* Ba2Pd4BiAs3 (P-4m2): DFT (r2SCAN) C<sub>abs</sub>/V of a small sphere in water (400–700 nm) 27 μm²/μm³, C<sub>abs</sub>/V of a small sphere in water (700–1350 nm) 7.1 μm²/μm³
* orthorhombic AlK<sub>2</sub>RbSb<sub>2</sub> (Ibam, orthorhombic): r2SCAN+rVV10 electric field gradient V<sub>zz</sub> at Rb -8.25 ×10²¹ V/m², EFG asymmetry parameter η at the Rb site 0.09, size of the Rb NMR quadrupolar coupling C<sub>Q</sub> 26.6 MHz, highest zero-field quadrupole resonance frequency of the Rb nuclei 13.3 MHz, electric field gradient V<sub>zz</sub> at K -2.44 ×10²¹ V/m², EFG asymmetry parameter η at the K site 0.53
* tetragonal NNb<sub>2</sub> (P4<sub>2</sub>/mnm, tetragonal): DFT (r2SCAN) ρ<sub>calc</sub> 8.085 g/cm^3, mean nearest-neighbour distance 2.098 angstrom, a 5.155 angstrom, lattice parameter c 3.089 angstrom, mean distance d<sub>avg</sub> of the 3 nearest atoms from the Nb site 2.157 angstrom [experimental value: NNb2 (phase not stated): density 8.31 g/cm³ (X-ray)]
* monoclinic Ga<sub>3</sub>NiSc<sub>2</sub> (Cm, monoclinic): DFT (r2SCAN) interband part of Im ε(ω) at a photon energy of 0.5 eV 59, interband part of Im ε(ω) at a photon energy of 0.75 eV 43, interband part of Im ε(ω) at a photon energy of 1 eV 30, interband part of Im ε(ω) at a photon energy of 1.25 eV 25, interband part of Im ε(ω) at a photon energy of 1.5 eV 24, interband part of Im ε(ω) at a photon energy of 2 eV 17
* monoclinic Cs<sub>3</sub>DyS<sub>6</sub>Tb<sub>2</sub> (C2/m, monoclinic), S monovacancy (V<sub>S</sub>), Wyckoff position 4i (0.23, 0, 0.68): r2SCAN+rVV10 with HSE06 band edges (remark: further charges may be stable; 4f levels left out) (2+/+) CTL above the VBM 1.89 eV, (2+/+) CTL below the CBM 1.10 eV, (+/0) CTL above the VBM 2.93 eV, (+/0) CTL below the CBM 0.06 eV
* monoclinic AuSe<sub>2</sub>Te<sub>3</sub>Y<sub>6</sub> (C2/m, monoclinic): r2SCAN+rVV10 DOS(E<sub>F</sub>) 0.30 per eV per atom
* hexagonal AsP<sub>2</sub>SbZr<sub>4</sub>(0001) (P-6m2, hexagonal), terminated by half a plane of Sb, with Zr beneath: DFT (r2SCAN) azimuthally averaged tensile surface stress 3.0 N/m
* Sc5HfLi4 (P4/mmm), on the lattice of Sc5HfCu4: PET-OMat-S (machine-learned potential) elastic stiffness constant C<sub>44</sub> 40.53 GPa, polycrystalline Poisson's ratio ν (Hill average) 0.316, longitudinal sound speed in the polycrystalline material 5.125 km s⁻¹, aggregate shear-wave velocity V<sub>S</sub> 2.656 km s⁻¹, Debye temperature from elastic constants 335.5 K
* orthorhombic AgCuZr<sub>2</sub> (Pmma, orthorhombic): DFT (r2SCAN) C<sub>abs</sub>/V of a small sphere in water (400–700 nm) 12 μm²/μm³, C<sub>abs</sub>/V of a small sphere in water (700–1350 nm) 4.3 μm²/μm³
* rhombohedral AlGaInO<sub>6</sub>Sc (R3, rhombohedral): hybrid DFT (HSE06) (remark: doubtful: the cell isn't fully relaxed) computed band gap 4.49 eV
* orthorhombic Co<sub>2</sub>NiSi<sub>2</sub> (Pmma, orthorhombic): DFT (r2SCAN) bandwidth of the spin-wave dispersion 84 meV
* tetragonal Al<sub>2</sub>BiTe<sub>4</sub> (I4/m, tetragonal): hybrid DFT (HSE06) largest unsigned sphere-projected magnetic moment among bismuth sites 0.45 μB